DFT results

crystal & space group & system & theory & lowest optical phonon at the zone centre (negative if imaginary) [cm⁻¹] & mean linear thermal expansion coefficient at 300 K [10⁻⁶/K] & thermal expansion coefficient across the c axis at 300 K [10⁻⁶/K] & thermal expansion coefficient along the c axis at 300 K [10⁻⁶/K] & mean Grüneisen parameter at 300 K & heat capacity at constant pressure at 300 K [J/(mol K)] \\
\hline
MgMoN2 & P63/mmc & at 3 GPa & PBEsol & 125.6 & 5.147 & 4.867 & 5.706 & 1.452 & 67.20 \\